Simulation summary

Within r2SCAN+rVV10, C7H5MnNO5 (P21/c) is found to have an energy above the convex hull of 178 meV per atom, an E_coh per atom of 5.31 eV atom⁻¹ and a ρ_calc of 2.14 g/cm^3. Within r²SCAN, Sc₃MnGa₅ (Amm2) is found to have an average Bader volume of Sc of 12.1 Å³, an average Bader volume of Mn of 15.6 Å³ and an average Bader volume of Ga of 21.4 Å³. Within r2SCAN+rVV10 with HSE06 band edges, ScNbO₄ (110) (P2/c) on BaSnF₆ (011̄2) (R3̄) is found to have a valence-band offset (ScNbO₄ minus BaSnF₆) of 3.11 eV and a conduction-band offset (ScNbO₄ minus BaSnF₆) of 0.499 eV. Within r2SCAN+rVV10, CsCl (100) (Pm3̄m)/Pb₂ZrTiO₆ (110) (I4mm) [perovskite (100)] is found to have an interface separation energy of 0.555 J/m2, a shortest interatomic distance across the interface of 2.62 Å and an interface dipole potential of 0.0131 eV.